BaWTeO5F2 (P2_1/c), CB electrons / HSE06 with spin–orbit coupling / thermopower S with 1e+18 carriers/cm³ at 600 K: -731 μV K⁻¹ / thermopower S with 1e+19 carriers/cm³ at 600 K: -532 μV K⁻¹ / thermopower S with 1e+20 carriers/cm³ at 600 K: -334 μV K⁻¹ / thermopower S with 1e+21 carriers/cm³ at 600 K: -137 μV K⁻¹
high-temperature monoclinic BiPO4, CB electrons / r2SCAN with spin–orbit coupling / thermopower S with 1e+18 carriers/cm³ at 600 K: -767 μV K⁻¹ / thermopower S with 1e+19 carriers/cm³ at 600 K: -569 μV K⁻¹ / thermopower S with 1e+20 carriers/cm³ at 600 K: -371 μV K⁻¹ / thermopower S with 1e+21 carriers/cm³ at 600 K: -178 μV K⁻¹